[r²SCAN+rVV10 shifted to the HSE06 gap] monoclinic cesium actinium oxide (Cs5AcO4) (C2/m, #12): refractive index at 589 nm (nearly perpendicular to the bc plane) = 1.98, refractive index at 589 nm (along b) = 2.11, refractive index at 589 nm (at 6° from c) = 2.12
[r²SCAN] tetragonal Fe-Al compound FeAl (P4/mmm, #123), at T = 300 K (remark: metallic, and in good metals electrons carry most of the heat; the lattice part leaves out scattering by electrons, so may be too high): lattice thermal conductivity (a) = 9.5 W/(m K), lattice thermal conductivity (b) = 9.5 W/(m K), lattice thermal conductivity (c) = 12 W/(m K)
[r²SCAN and r²SCAN+rVV10] TlSmTe2 (R-3m): highest polar longitudinal frequency = 161 cm-1
[r²SCAN] GdNiP (P63/mmc): field gradient Vzz (Ni) = 5.15 ×10²¹ V/m², field gradient's asymmetry (Ni) = 0.00, quadrupole coupling size (Ni) = 20.2 MHz, highest NQR line (Ni) = 10.1 MHz, field gradient Vzz (P) = -0.60 ×10²¹ V/m², field gradient's asymmetry (P) = 0.00
[r²SCAN + SOC] tetragonal strontium gold fluoride (SrAu2F8) (I422, #97), free holes (remark: The holes are so heavy that they may hop rather than move in bands, which the calculation assumes): Seebeck coefficient at 900 K (doping 1e+18 per cm³) = 864 μV/K, Seebeck coefficient at 900 K (doping 1e+19 per cm³) = 665 μV/K, Seebeck coefficient at 900 K (doping 1e+20 per cm³) = 467 μV/K, Seebeck coefficient at 900 K (doping 1e+21 per cm³) = 266 μV/K
[r²SCAN+rVV10] monoclinic strontium calcium lanthanum telluride (Sr2Ca3LaTe6) (C2/m, #12): states at the Fermi level per eV per atom of its element (Sr 4d) = 0.24, states at the Fermi level per eV per atom of its element (Ca 3d) = 0.23, states at the Fermi level per eV per atom of its element (La 5d) = 1.27, states at the Fermi level per eV per atom of its element (La 4f) = 0.13, states at the Fermi level per eV per atom of its element (Te 5s) = 0.001, states at the Fermi level per eV per atom of its element (Te 5p) = 0.032
[r²SCAN] orthorhombic Zr-Nb-Co compound ZrNbCo (Fmmm, #69): field gradient Vzz (Zr) = -10.7 ×10²¹ V/m², field gradient's asymmetry (Zr) = 0.93, quadrupole coupling size (Zr) = 45.4 MHz, highest NQR line (Zr) = 12.2 MHz, field gradient Vzz (Nb) = 4.61 ×10²¹ V/m², field gradient's asymmetry (Nb) = 0.08
[HSE] HoNiBi (F-43m), holes: Seebeck coefficient at 300 K (doping 1e+18 per cm³) = 419 μV/K, Seebeck coefficient at 300 K (doping 1e+19 per cm³) = 233 μV/K, Seebeck coefficient at 300 K (doping 1e+20 per cm³) = 80 μV/K, Seebeck coefficient at 300 K (doping 1e+21 per cm³) = 20 μV/K
[r²SCAN] SrAgAu (P-6m2) (remark: metallic, and in good metals electrons carry most of the heat): bulk over shear modulus = 2.76, longitudinal sound speed = 2.99 km/s, transverse sound speed = 1.48 km/s, mean sound speed = 1.66 km/s, Debye temperature = 167 K, minimum lattice thermal conductivity = 0.38 W/(m K)
[r²SCAN] hexagonal Hf3C2P (P63/mmc, #194): absorption of a small sphere in water (400 to 700 nm) = 14 μm²/μm³, absorption of a small sphere in water (700 to 1350 nm) = 7.4 μm²/μm³
[r²SCAN] trigonal BaPt(AsO4)2 (P-3, #147), at T = 300 K: frequency below which heat is carried in 100 nm grains (50%) = 57 cm-1, frequency below which heat is carried in 100 nm grains (90%) = 249 cm-1
[r²SCAN+U] tetragonal lanthanum nickel oxide (La2Ni2O5) (P42/m, #84), at T = 600 K: median free path (heat carriers) = 27 nm, median speed (heat carriers) = 3.0 km/s, median lifetime (heat carriers) = 8.4 ps
[r²SCAN] agmantinite (Ag2MnSnS4), at T = 300 K: lattice thermal conductivity within one 100 nm grain (a) = 0.98 W/(m K), lattice thermal conductivity within one 100 nm grain (b) = 0.53 W/(m K), lattice thermal conductivity within one 100 nm grain (c) = 0.69 W/(m K)
[GGA-PBEsol] rhombohedral La-Ni-Ga compound LaNi2Ga (R-3m, #166) (remark: without LO-TO splitting): highest zone-center phonon frequency = 250 cm-1
[GGA-PBEsol] ilmenite-type CaSnO3, -2% biaxial strain parallel to (0001): lowest optical phonon at the zone centre (negative if imaginary) = 152.1 cm⁻¹, mean electronic relative permittivity = 3.863, long-wavelength refractive index (mean over directions) = 1.965, birefringence (extraordinary less ordinary index) = -0.069
[r²SCAN] Ca2AgZnN (P21/m): nearest neighbours (Zn–N) = 1.99 Å, nearest neighbours (Ca–N) = 2.38 Å, nearest neighbours (Ag–Zn) = 2.75 Å
[r²SCAN] rhombohedral scandium zinc germanide (Sc2Zn16Ge) (R3m, #160): shear modulus = 57.6 GPa, Young's modulus = 144 GPa, Poisson ratio = 0.25, density = 6.98 g/cm³, hydrostatic bulk modulus = 94.9 GPa, universal anisotropy index = 0.09
[r²SCAN+rVV10] monoclinic Sr8P2N3 (C2/m, #12): volume = 28.2 Å³/atom
[r²SCAN+rVV10] Zr2Br3Cl3 (P-62m), at 300 K: cubic forces at classical thermal displacements percent of harmonic = 23, four phonon percent of heat carrying phonons scattering = 31, tunnelling percent of conductivity = 5
[GGA-PBEsol] monoclinic Sr4AsSbBr2 (P2/m, #10): volume = 33.7 Å³/atom
[r²SCAN] cubic Ni-Pd-Ga-Al compound NiPdGaAl (F-43m, #216): interband ε2 (0.5 eV) = 2.3, interband ε2 (0.75 eV) = 1.9, interband ε2 (1 eV) = 0.83, interband ε2 (1.25 eV) = 1.4, interband ε2 (1.5 eV) = 2.9, interband ε2 (2 eV) = 5.2
[r²SCAN] Na4CrNp3N8 (C2/m): site moments (Cr) = 2.51 μB
[HSE] tetragonal calcium hafnium selenide (Ca2HfSe4) (I4/mmm, #139): volume = 28.0 Å³/atom
[r²SCAN+rVV10] Rb2CuTaSe4 (Fddd), at 300 K: cubic forces at classical thermal displacements percent of harmonic = 21, four phonon percent of heat carrying phonons scattering = 15, tunnelling percent of conductivity = 14
[r²SCAN+U] monoclinic TlNi(SO4)2 (C2/m, #12): states at the Fermi level = 0.083 per eV per atom
[PET-OMAD-S (machine-learned potential)] rhombohedral W-Pd-Cd-Au compound W2Pd4CdAu (R-3m, #166), 2/2 superlattice: volume = 15.6 Å³/atom
[r²SCAN] rhombohedral rubidium protactinium nitride (RbPaN2) (R-3m, #166), (0001) face: work function = 1.39 eV
[MACE-MPA-0 (machine-learned potential)] TaW2B6 (R-3m): transverse speed of sound in a polycrystal = 3.492 km/s, elastic Debye temperature = 554.9 K
[r²SCAN] trigonal terbium aluminum silicide (TbAl2Si2) (P-3m1, #164): unscreened plasma energy of free electrons = 4.71 eV, least unscreened plasma energy over polarisations = 1.71 eV, lowest plasmon = 15.57 eV, sunlight absorbed by an opaque piece = 48 %, daylight through a 10 nm film = 27 %, width of hyperbolic range = 0.60 eV
[r²SCAN+rVV10] orthorhombic Pd3S(001) on a cubic Nb3Te(110) substrate, lattice match 2: work of separation = 4.70 J/m², shortest distance across = 2.40 Å, contact potential = 1.44 eV
[r²SCAN+rVV10] Li3Y3NpTe8 (R-3m): distance to the next valence band of its spin = 0.00 eV
[r²SCAN] hexagonal Ti-Pt-Al compound TiPtAl (P63/mmc, #194), +1.2% axial strain in the [11-20] direction: mean transverse strain = -0.383 %